HfMgPtZn (F-43m, cubic) / DFT-LDA / ΔH_f: -0.67 eV atom⁻¹
AlMn₄Nb₂Ti (P4/mmm, tetragonal) / r²SCAN / ΔH_f: -0.11 eV atom⁻¹
Cd₆S₅Se (C222, orthorhombic) / optB88-vdW (remark: doubtful: it includes the strain energy of another functional's geometry) / ΔH_f: -0.71 eV atom⁻¹
Cs10Po4Se (I4/m) / r²SCAN+rVV10 / ΔH_f: -1.14 eV atom⁻¹
Cl₄HK₅ (R-3m, rhombohedral) / r²SCAN+rVV10 / ΔH_f: -1.88 eV atom⁻¹
Ag2MnSe3S (P21/c) / r²SCAN+rVV10 / ΔH_f: -0.34 eV atom⁻¹
BrHgI₃K₂ (Ama2, orthorhombic) / r²SCAN+rVV10 / ΔH_f: -1.19 eV atom⁻¹
Zr3NbSb (C2/m) / r²SCAN / ΔH_f: -0.35 eV atom⁻¹
Y2WO6 (Pbcn) / HSE / ΔH_f: -3.10 eV atom⁻¹ [experiment: Y2WO6 (P2/c): formation enthalpy -2929 kJ/mol]
InLiPaSe₃ (P2₁/m, monoclinic) / r²SCAN+rVV10 / ΔH_f: -1.19 eV atom⁻¹
Mn₃Ta₅ (P-4m2, tetragonal) / r²SCAN / ΔH_f: 0.04 eV atom⁻¹
GeLa₂Pd₄Pt₂ (I4/mmm, tetragonal) / r²SCAN / ΔH_f: -0.88 eV atom⁻¹
In₅Ir₂Ti₄ (P2/m, monoclinic) / r²SCAN / ΔH_f: -0.49 eV atom⁻¹
Ba3MgGe2 (Pn-3m) / GGA-PBEsol / ΔH_f: -0.30 eV atom⁻¹
Br₅Pm₂ (P2₁/m, monoclinic) / r²SCAN+rVV10 / ΔH_f: -2.10 eV atom⁻¹
Ag₂LiO₄P (Pmn2₁, orthorhombic) / HSE / ΔH_f: -1.59 eV atom⁻¹
MgPd₇₂Si₂₃ (P1, triclinic) / r²SCAN / ΔH_f: -0.59 eV atom⁻¹
MnGa2Br4Cl4 (C2/m) / r²SCAN+U+rVV10 / ΔH_f: -1.20 eV atom⁻¹
Cu5AuAl2 (Pbam) / r²SCAN / ΔH_f: -0.20 eV atom⁻¹
Co₄Si₅Ta (P4/mmm, tetragonal) / HSE / ΔH_f: -0.14 eV atom⁻¹
ordered K₀.₅Li₀.₅AlI₄ (P-3, trigonal) / r²SCAN+rVV10 / ΔH_f: -1.03 eV atom⁻¹
FeGePtRh (F-43m, cubic) / MS-PBEl / ΔH_f: -0.27 eV atom⁻¹
Ni₄Pt₄Ru₄Ta₃Ti (Immm, orthorhombic) / GGA-PBEsol / ΔH_f: -0.51 eV atom⁻¹
Au₆InSn (P4/mmm, tetragonal) / r²SCAN / ΔH_f: -0.04 eV atom⁻¹
TlF (P63/mmc) / r²SCAN+rVV10 / ΔH_f: -1.78 eV atom⁻¹ [experiment: TlF (Pbcm): formation enthalpy -324.7 kJ/mol (298 K)]
Ga₃RhSc₃Sn₂ (P-62m, hexagonal) / r²SCAN / ΔH_f: -0.69 eV atom⁻¹
F₇K₂RbZn₂ (I4/mmm, tetragonal) / r²SCAN / ΔH_f: -2.85 eV atom⁻¹
PRu₂SiSr (I4mm, tetragonal) / GGA-PBEsol / ΔH_f: -0.83 eV atom⁻¹
ZrRh2Cu (Fm-3m) / r²SCAN / ΔH_f: -0.57 eV atom⁻¹
Al4(P2S6)3 (C2) / r²SCAN+rVV10 / ΔH_f: -0.63 eV atom⁻¹
Ni3S4 (Fd-3m) / r²SCAN / ΔH_f: -0.48 eV atom⁻¹ [experiment: formation enthalpy -301.2 kJ/mol (298 K)]
Al₅Cu₅Sr₂ (Amm2, orthorhombic) / r²SCAN / ΔH_f: -0.28 eV atom⁻¹